First-principles data

Formula  Space group  System  Method  Remark  Result
cesium lithium ruthenium oxide CsLiRu$_2$O$_8$  C2/m  -  r2SCAN  -  formation energy -1.19 eV per atom
Ho2Be2SiO7  P-421m  holes  r2SCAN with spin–orbit coupling  The holes are so heavy that they may hop rather than move in bands, which the calculation assumes  Seebeck coefficient at 900 K (doping 1e+18 per cm³) 886 μV/K; Seebeck coefficient at 900 K (doping 1e+19 per cm³) 688 μV/K; Seebeck coefficient at 900 K (doping 1e+20 per cm³) 489 μV/K; Seebeck coefficient at 900 K (doping 1e+21 per cm³) 292 μV/K
In$_4$BPSb$_4$  R3m  -  PBEsol  -  lowest optical phonon at the zone centre (negative if imaginary) 24.78 cm⁻¹
SrInBF$_6$  P1  two-dimensional crystal, 2 layers thick  vdW-DF  -  mean electron effective mass 0.71 electron masses
bismuth scandium sulfide BiSc$_3$S$_6$  P2$_1$/m  -  HSE06  -  calculated least direct gap 2.46 eV; calculated band gap with spin-orbit coupling 1.97 eV
Sn$_2$As$_2$Se$_5$  P$\bar{3}$m1  -  HSE06  -  calculated least direct gap 0.52 eV; calculated band gap with spin-orbit coupling 0.28 eV; calculated least direct gap with spin-orbit coupling 0.48 eV
copper magnesium aluminum sulfide Cu$_2$MgAlS$_4$  I$\bar{4}$2m  -  r2SCAN  -  field gradient Vzz (Cu) 2.74 ×10²¹ V/m²; field gradient's asymmetry (Cu) 0.00; quadrupole coupling size (Cu) 14.6 MHz; highest NQR line (Cu) 7.28 MHz; field gradient Vzz (Mg) 0.40 ×10²¹ V/m²; field gradient's asymmetry (Mg) 0.00
barium phosphide Ba$_3$P$_4$  Fdd2  -  r2SCAN+rVV10 and r2SCAN  -  strongest infrared line 163 cm-1; strongest infrared line's intensity 366 km/mol; total infrared intensity 2317 km/mol; highest polar longitudinal frequency 406 cm-1
ordered Sr$_{0.5}$Ca$_{0.5}$Se  P4/nmm  Li$_\text{Sr}$, growth conditions most conducive to defect formation  r2SCAN+rVV10 with HSE06 band edges  further charges may be stable  formation energy with Fermi level in mid gap 0.12 eV
intermetallic HfIrPdZn  F$\bar{4}$3m  -  r2SCAN  -  unscreened plasma energy of free electrons 5.68 eV; lowest plasmon 14.46 eV; plasmonic quality −ε1/ε2 at 633 nm 0.28; sunlight absorbed by an opaque piece 40 %; daylight through a 10 nm film 40 %; mean interband ε2 from 800 to 2500 nm 33
LaCd(100) [Pm$\bar{3}$m]/ErSb(100) [Fm$\bar{3}$m]  -  -  r2SCAN+rVV10  -  work of separation 1.51 J/m²; shortest distance across 3.11 Å; contact potential -1.21 eV
intermetallic MgZrPtAg  F$\bar{4}$3m  -  HSE06  -  elastic constant C44 49.87 GPa; Poisson's ratio (Hill average) 0.366; longitudinal speed of sound in a polycrystal 4.298 km/s; transverse speed of sound in a polycrystal 1.978 km/s; elastic Debye temperature 253.3 K